{"compound": "Ba3Sn2S7", "space_group": "P21/c", "system": "(100) surface plane", "method": "r2SCAN+rVV10", "surface ionization energy [eV]": 5.63}
{"compound": "Sr2MnSi2O7 melilite", "system": "(110) surface plane, terminated by SiO over 2 O, from the bulk band edges", "method": "r2SCAN+U", "surface ionization energy [eV]": 5.06}
{"compound": "PdU2S4", "space_group": "Fdd2", "system": "(111) surface plane, terminated by a half layer of U over S, from the bulk band edges", "method": "r2SCAN meta-GGA", "surface ionization energy [eV]": 4.16}
{"compound": "ScPbIO6", "space_group": "P312", "system": "(11-20) surface plane, film thickness 10.7 Å", "method": "DFT (PBEsol)", "surface ionization energy [eV]": 7.14}
{"compound": "gamma-TaNO", "system": "(001) surface plane, film thickness 19.2 Å", "method": "DFT (PBEsol)", "surface ionization energy [eV]": 6.10}
{"compound": "Mn2SiO4", "space_group": "Pnma", "system": "(100) surface", "method": "r2SCAN+U", "surface ionization energy [eV]": 4.52}
{"compound": "FrK2H3", "space_group": "P-3m1", "system": "(11-20) surface plane, film thickness 6.2 Å", "method": "HSE06 hybrid DFT", "surface ionization energy [eV]": 3.75}
{"compound": "CaY2O4", "space_group": "Pnma", "system": "(101) surface plane, terminated by O (out of YO) over O, Y (out of YO) and Ca, from the bulk band edges", "method": "HSE06 hybrid DFT", "surface ionization energy [eV]": 6.60}
{"compound": "SrV(BO3)2", "space_group": "P-1", "system": "(100) surface plane, terminated by a half layer of O over B, O, a half layer of O and SrV, from the bulk band edges", "method": "HSE06 hybrid DFT", "surface ionization energy [eV]": 7.22}
{"compound": "LaZnPS", "space_group": "R-3m", "system": "(11-20) surface plane, film thickness 8.6 Å", "method": "DFT (PBEsol)", "surface ionization energy [eV]": 4.38}
{"compound": "Mg2PN3", "space_group": "Cmc21", "system": "(100) surface plane", "method": "r2SCAN+rVV10", "surface ionization energy [eV]": 3.80}
{"compound": "marcasite-type FeP2", "system": "(010) surface plane, terminated by P over Fe, from the bulk band edges", "method": "HSE06 hybrid DFT", "surface ionization energy [eV]": 6.37}
{"compound": "MgGaF5", "space_group": "C2221", "system": "(130) surface plane, terminated by F over F and Ga, from the bulk band edges", "method": "r2SCAN meta-GGA", "surface ionization energy [eV]": 11.21}
{"compound": "Ni5O8", "space_group": "C2/m", "system": "(110) surface plane, terminated by O over O and Ni, from the bulk band edges", "method": "HSE06 hybrid DFT", "surface ionization energy [eV]": 7.08}
{"compound": "RbBaBr3", "space_group": "Pmmn", "system": "(100) surface plane, film thickness 4.9 Å", "method": "DFT (PBEsol)", "surface ionization energy [eV]": 6.33}
{"compound": "Ba3MgTe2S3", "space_group": "P63/m", "system": "(10-10) surface plane", "method": "r2SCAN meta-GGA", "surface ionization energy [eV]": 3.60}